PET-OMAD-S (machine-learned potential) run on Mn2P (I4/mcm), +1.2% shear deformation between [001] and [110] finished: frequency of the lowest Γ-point optical mode (negative values denote imaginary frequencies) = 198.7 cm⁻¹
r2SCAN run on La4CO3 (P2/c) finished: Im ε_inter at ħω = 0.5 eV = 8.3, Im ε_inter at ħω = 0.75 eV = 3.1, Im ε_inter at ħω = 1 eV = 1.6, Im ε_inter at ħω = 1.25 eV = 0.93, Im ε_inter at ħω = 1.5 eV = 1.4, Im ε_inter at ħω = 2 eV = 3.6
r2SCAN run on LaAuIn4 (Cmcm) finished: Im ε_inter at ħω = 0.5 eV = 111, Im ε_inter at ħω = 0.75 eV = 74, Im ε_inter at ħω = 1 eV = 49, Im ε_inter at ħω = 1.25 eV = 35, Im ε_inter at ħω = 1.5 eV = 30, Im ε_inter at ħω = 2 eV = 24
r2SCAN+rVV10 run on PtBr4 (P2/c) finished: E_hull = 7 meV atom⁻¹, cohesive energy per atom = 2.72 eV per atom, D_calc = 6.22 g/cm3, DFT+SOC formation energy = -0.307 eV per atom [expt.: PtBr4 (Pbca): cohesive energy 2.43 eV per atom (heats of formation), formation enthalpy -41.3 kcal/mol, or -0.358 eV/atom (298 K)]
r2SCAN run on CoRu3Ir12 (P4/mmm) finished: Co-site μ_spin magnitude (incl. SOC) = 2.02 μ_B
RPA+ on r2SCAN's orbitals run on rutile TiO2, copper diffusing interstitially, q = +2, unpaired electrons: 1 (remark: this method missed its lab check) finished: E_mig for diffusion along [0 0 1] = 0.26 eV
r2SCAN+rVV10 with HSE06 band edges run on C10H12CdN4O4 (P-1), nitrogen vacancy (V_{N}), 2i site, fractional coordinates 0.23, 0.12, 0.24, in equilibrium with the competing phases the host would decompose into finished: midgap formation energy = 2.37 eV
r2SCAN+rVV10 run on TlHgO (C2/m) finished: electron effective mass along the b axis = 0.15 m₀, electron effective mass at 15° from the a axis = 0.25 m₀, electron effective mass me* at 15° from the (001) normal = 0.49 m₀
r2SCAN+rVV10 run on interface between Ir(001) and rutile-structured IrO2(110) finished: separation work = 2.73 J/m², interfacial work of adhesion (bounded above by 2γ of the metal) = 2.73 J/m², Young contact angle θY = 103 degrees, film–substrate separation = 1.61 angstrom
r2SCAN run on CaMgZnAl (F-43m) finished: plasma energy = 6.04 eV, RMS Fermi velocity = 10.6 ×10⁵ m/s, ρ0λ product = 14.3 ×10⁻¹⁶ Ω m²
r2SCAN run on Sr2InIO6 (C2/m) finished: effective mass mn* for electrons 6° away from the c axis = 0.37 m₀, electron effective mass along the b axis = 0.41 m₀, effective electron mass at 6° to the a* axis = 0.44 m₀
HSE06 run on C17H12O5 (P21) finished: calculated direct band gap = 3.24 eV, calculated band gap including spin-orbit coupling = 3.24 eV
r2SCAN run on TaNi4Zn5 (P4/mmm) finished: absorption cross section per particle volume (C_abs/V) for a small sphere immersed in water, 400 to 700 nm = 22 μm²/μm³, absorption cross section per particle volume (C_abs/V) for a small sphere immersed in water, 700 to 1350 nm = 4.8 μm²/μm³
PBEsol run on ZnIn2O2Se2 (C2) finished: DOS within ~0.2 eV of EF = 0.071 states/eV per atom, isotropic shear modulus μ (Hill approximation) = 15.94 GPa, polycrystalline Young's modulus (Hill) = 43.02 GPa, νH = 0.349, polycrystalline longitudinal elastic wave velocity vl = 3.555 km s⁻¹, polycrystalline shear wave velocity = 1.712 km s⁻¹
r2SCAN run on O as an interstitial at the interface of C49-TiSi2(021) on Si(110), 0.6×10¹⁴ per cm² (remark: another sort of site lies lower; an idealized interface; this method failed its lab check) finished: ΔSBH for electrons (doped − undoped) = -0.02 eV
r2SCAN+rVV10 run on BiScSe3 (R3m) finished: modulus of rigidity = 21.7 GPa, elastic modulus (E) = 54.2 GPa, negative ratio of transverse to axial strain = 0.25, D_calc = 6.17 g/cm3, K = 34.0 GPa, universal anisotropy index (5G_V/GR + KV/KR − 6) = 1.2